Simulation summary

When Rb2LiPO4 (Cmc21) (at 300 K) is calculated with r²SCAN, the median speed of the phonons responsible for heat conduction along the easiest heat-flow direction is 1.8 km s⁻¹ and the median relaxation time of heat-carrying phonons along the highest-κ direction is 3.4 ps.
When Ta3SBr7 (Cm) (at 600 K) is calculated with r2SCAN+rVV10, the median group velocity v_g of the heat carriers in the most thermally resistive direction is 1.3 km s⁻¹ and the median lifetime of heat-carrying phonons along the direction of lowest thermal conductivity is 23 ps.
We ran r²SCAN on BaH2SiP4O14 (P-1) (at 600 K) and found that its median speed of the phonons responsible for heat conduction along the easiest heat-flow direction is 1.9 km s⁻¹.
When NiCr3S6 (R-3) (at 600 K) is calculated with r²SCAN, the median group velocity v_g of the heat carriers in the most thermally resistive direction is 2.0 km s⁻¹ and the median lifetime of heat-carrying phonons along the direction of lowest thermal conductivity is 5.4 ps.